We ran r2SCAN+rVV10 on monoclinic C4H2N4S4 (C2/c, No. 15) and found that its mean Bader basin volume V_Bader of C is 9.3 Å^3, its mean Bader basin volume V_Bader of H is 5.5 Å^3, its mean Bader basin volume V_Bader of N is 14.4 Å^3 and its mean Bader basin volume V_Bader of S is 22.9 Å^3. We ran HSE06 on tetragonal LiZnInN2 (P-4m2, No. 115) and found that its calculated E_g^dir is 1.00 eV, its calculated band gap with SOC is 1.00 eV, its density ρ is 5.99 g/cm³ and its formation energy ΔE_cp relative to the most competing phases is 84 meV/atom. When orthorhombic CsGdCdS3 (Cmcm, No. 63) is calculated with r2SCAN+rVV10, the Néel point is 3.4 K, the T_MFA is 8.8 K, the Weiss temperature is -9.1 K, the magnon energy bandwidth is 0.65 meV and the spin-wave velocity along the fastest direction is 0.33 km s⁻¹. When tetragonal Ni2RuZnC (P4/mmm, No. 123) is calculated with r2SCAN, the electric field gradient (EFG) V_zz at carbon nuclei is -0.70 ×10²¹ V/m² and the EFG asymmetry parameter η at the C site is 0.00. When LiCuScF6 (P42nm) is calculated with r2SCAN shifted to the HSE06 gap, the long-wavelength index of refraction is 1.47, the high-frequency dielectric constant ε_∞ is 2.17, the refractive index at a wavelength of 589 nm is 1.48, the long-wavelength refractive-index anisotropy is 0.006, the Δn(589 nm) is 0.006 and the V_d is 86. We ran HSE06+D3 on MgPTe3 (R-3) (remark: relaxed again to a c axis 8% shorter than its try's) and found that its position of the strongest Raman peak above 50 cm⁻¹ (HSE06) is 156 1/cm, its Raman scattering efficiency of the strongest peak above 50 cm⁻¹ (HSE06) is 16975.9 10⁻⁹ per cm and steradian, its HSE06-calculated total Raman efficiency S_tot for shifts above 50 cm⁻¹ without LO lines is 41918.9 10⁻⁹ per cm and steradian, its fraction of the total integrated Raman intensity in the strongest peak (HSE06) is 40 % and its ω_max(Γ) in HSE06 without LO-TO splitting is 451 1/cm. We ran r2SCAN on orthorhombic Ta5Ru6Rh (Immm, No. 71) and found that its reflectivity (450 nm) is 59 %, its reflectivity (550 nm) is 57 %, its reflectivity (633 nm) is 56 % and its reflectivity (650 nm) is 55 %. When Ti4Cr2Ge3C3 (C2/c) is calculated with r2SCAN, the ω_p is 1.81 eV, the RMS Fermi velocity is 1.45 ×10⁵ m/s, the product of electrical resistivity ρ and carrier mean free path λ is 24.9 ×10⁻¹⁶ Ω m², the ω_p,min is 1.45 eV, the plasma frequency along the direction where it is highest is 1.99 eV and the resistivity scaling figure of merit ρλ for the best axis is 21.2 ×10⁻¹⁶ Ω m². When AgCuTiS3 (P21/m) is calculated with r2SCAN, the C11 is 57.6 GPa, the C12 is 39.4 GPa, the C13 is 45.5 GPa, the C22 is 121 GPa, the C23 is 38.0 GPa and the C33 is 91.3 GPa. When monoclinic MgAg2GeSSe3 (Cm, No. 8) (on the lattice of MgAg2SiSSe3) is calculated with MS2, the calculated minimum direct band gap is 0.709 eV. When orthorhombic K2AgNbS4 (Fddd, No. 70) is calculated with r2SCAN+rVV10, the effective mass of electrons along the crystallographic b axis is 1.3 m_0, the electron effective mass along the a axis is 2.3 m_0 and the conduction-band effective mass along c is 2.7 m_0. When monoclinic Na3CeSn2S6 (C2/m, No. 12) is calculated with r2SCAN, the density of electronic states at ε_F is 0.43 per eV per atom.